DFT results

| Compound | Space group | System | Method | Surface G₀W₀ ionization energy (IE) of the lowest-energy facet [eV] | E_vac − E_CBM (G_0W_0) [eV] |
|---|---|---|---|---|---|
| TlNbOI4 | C2 | (100) surface | band alignment in G0W0 (on r²SCAN's bands) | 6.83 | 5.49 |